[GGA-PBEsol] AuRhO2 (R-3m, rhombohedral): lowest zone-center optical phonon frequency (negative if imaginary) = 105.3 cm⁻¹, orientation-averaged linear thermal expansion coefficient αL(300 K) = 5.913 10⁻⁶/K, CTE perpendicular to c at 300 K = 4.728 10⁻⁶/K, αc at 300 K = 8.281 10⁻⁶/K, average Grüneisen parameter at 300 K = 1.312, heat capacity Cp at 300 K = 76.44 J/(mol K)